r2SCAN+rVV10 gives PdTiSe2 [C2/m] an energy above hull of 149 meV/atom, a cohesive energy of 4.54 eV/atom and a density of 5.98 g/cm³. r2SCAN+rVV10 predicts that RbHgPuS3 [Cmcm] has an energy above hull of 14 meV/atom, a cohesive energy of 3.79 eV/atom, a density of 6.34 g/cm³ and a formation energy with spin-orbit coupling of -1.368 eV/atom. r2SCAN predicts that cotunnite strontium difluoride has an energy above hull of 27 meV/atom, a cohesive energy of 5.40 eV/atom and a density of 4.74 g/cm³. In the lab, SrF2 (Fm-3m) shows a cohesive energy of 1534 kJ/mol (atomization energy of the solid). In the lab, SrF2 (fluorite, Fm-3m) shows a density of 4.24 g/cm³. r2SCAN+rVV10 gives K2Ag2NpSe4 [C2/m] an energy above hull of 0.0 meV/atom, a cohesive energy of 3.83 eV/atom, a density of 5.94 g/cm³ and a formation energy with spin-orbit coupling of -1.164 eV/atom. r2SCAN predicts that KNaLiPS4 [I-4] has an energy above hull of 0.0 meV/atom, a cohesive energy of 3.46 eV/atom and a density of 2.07 g/cm³. r2SCAN+rVV10 predicts that C16H15Br3S2 [P-1] has an energy above hull of 137 meV/atom, a cohesive energy of 4.71 eV/atom and a density of 2.03 g/cm³. r2SCAN predicts that orthorhombic lanthanum yttriate [Pnma] has an energy above hull of 16 meV/atom, a cohesive energy of 7.08 eV/atom and a density of 6.00 g/cm³. r2SCAN+rVV10 predicts that Cs2NbCl2F4 [C2/m] has an energy above hull of 35 meV/atom, a cohesive energy of 4.49 eV/atom and a density of 4.00 g/cm³. r2SCAN+rVV10 predicts that Zn(HSeO3)2·2H2O [P21/c] has an energy above hull of 0.0 meV/atom, a cohesive energy of 3.65 eV/atom and a density of 3.43 g/cm³. Experiment gives it a density of 3.212 g/cm³ (directly measured density). r2SCAN+rVV10 predicts that SrLuCuTeSe2 [Cmcm] has an energy above hull of 45 meV/atom, a cohesive energy of 4.70 eV/atom, a density of 6.58 g/cm³ and a formation energy with spin-orbit coupling of -1.597 eV/atom. r2SCAN+rVV10 predicts that C4H2Cl2N2S [P21/c] has an energy above hull of 357 meV/atom, a cohesive energy of 4.53 eV/atom and a density of 1.94 g/cm³. r2SCAN+rVV10 gives Rb2SmHoSe4 [P2/m] (remark: 4f levels left out) an energy above hull of 3 meV/atom and a density of 5.46 g/cm³.